Computed values

When Co₈Ni₂₃Cu (space group P4/mmm, No. 123) is calculated with r²SCAN, the computed band gap is 0.00 eV.
We ran r²SCAN+rVV10 on Ba₄BiAsO (space group Cmcm, No. 63) and found that its energy above hull is 19 meV/atom, its cohesive energy is 4.23 eV/atom, its density is 5.78 g/cm³ and its formation energy with spin-orbit coupling is -1.747 eV/atom.
When V₆MnFe (space group I4/mmm, No. 139) is calculated with r²SCAN, the mean Bader charge (V) is 0.26 e, the mean Bader charge (Mn) is -0.67 e and the mean Bader charge (Fe) is -0.90 e.
When Ca₃Mg₃In₂Ga (space group P-62m, No. 189) is calculated with HSE, the computed band gap is 0.00 eV.
We ran r²SCAN+rVV10 on SrYAgSe3 (space group P21/m) and found that its electron effective mass is 0.46 electron masses.
We ran r²SCAN+rVV10 shifted to the HSE06 gap on Rb₂CdSbH (space group P2₁/m, No. 11) and found that its computed onset above band gap is 0.12 eV, its onset of direct absorption at 10 per μm is 2.33 eV, its direct absorption at 589 nm is 0.00 per μm and its efficiency of an ideal solar cell 0.5 μm thick by direct absorption is 17.3 %.
When Pb₂HgO₂I₂ (space group C2/m, No. 12) (600 K) is calculated with r²SCAN+rVV10, the median free path (heat carriers) is 4.7 nm, the median speed (heat carriers) is 1.3 km/s and the median lifetime (heat carriers) is 3.9 ps.
When LaMg2Ni2 (space group I4/mmm) is calculated with r²SCAN, the interband ε2 (3 eV) is 10 and the interband ε2 (5 eV) is 3.8.
We ran r²SCAN with spin–orbit coupling on electrons in M-YTaO4 (space group C2/c) and found that its Seebeck coefficient at 600 K (doping 1e+18 per cm³) is -735 μV/K, its Seebeck coefficient at 600 K (doping 1e+19 per cm³) is -537 μV/K, its Seebeck coefficient at 600 K (doping 1e+20 per cm³) is -340 μV/K and its Seebeck coefficient at 600 K (doping 1e+21 per cm³) is -154 μV/K.
We ran HSE on ScAgCuAl (space group F-43m, No. 216) and found that its computed band gap is 0.00 eV.
We ran HSE on AcSBr (space group P2₁/c, No. 14) and found that its computed band gap is 4.12 eV.
We ran r²SCAN+U on the (11-1) surface of HfVF₆ (space group C2/m, No. 12) (half a layer of F termination above F, HfVF₂, F, 2 F and F) and found that its empty surface states below conduction bottom is 0.63 eV and its tensile surface stress averaged over directions is 0.0 N/m.
When TaAs (space group I4₁md, No. 109) (+1.5% shear, axes [001] and [110]) is calculated with GGA-PBEsol, the lowest optical phonon at the zone centre (negative if imaginary) is 125.3 cm⁻¹.
When tantalite-(Mn) (MnTa₂O₆) is calculated with r²SCAN+U, the Curie Weiss temperature is -11 K. In experiments on MnTa2O6 (Pbcn), the Curie-Weiss temperature is -22 K (ceramic, Curie-Weiss fit 90-300 K).
When holes in TlH2PO4 (space group P21/c) is calculated with HSE06 with spin–orbit coupling, the Seebeck coefficient at 900 K (doping 1e+18 per cm³) is 777 μV/K, the Seebeck coefficient at 900 K (doping 1e+19 per cm³) is 579 μV/K, the Seebeck coefficient at 900 K (doping 1e+20 per cm³) is 381 μV/K and the Seebeck coefficient at 900 K (doping 1e+21 per cm³) is 191 μV/K.
We ran r²SCAN on a chemically disordered alloy of Zn₀.₆₂₉Pb₀.₃₇₁Se (space group F-43m, No. 216) (remark: The cell didn't keep the structure that is given, since its atoms moved up to 1.5 Å from their sites and it was strained by 8%, so its values are those of a distorted form) and found that its mixing energy is 34.7 meV/atom, its interaction parameter is 0.298 eV per shared site, its density is 6.13 g/cm³ and its volume above Vegard's law is -5.0 %.